DFT results

| Compound | Space group | Functional | Result |
|---|---|---|---|
| Zr₁₂Co₂AlInSb₂ | P6̄ | PBEsol | cell volume V (18 atoms) 366.1 Å³ |
| Cd₃Zn₂S₃Se₂ | Imm2 | PET-MAD-S 1.6 (machine-learned potential) | volume of the conventional unit cell 483.1 Å³; number of formula units Z 2 |
| NbMoRuCu | F-43m | PBEsol | unit cell volume 231.3 Å³; number of formula units Z 4; volume per atom 14.45 Å³ |
| MgZn₅S₂Te₄ | P3m1 | r2SCAN | unit cell volume (Z = 1) 314.6 Å³ |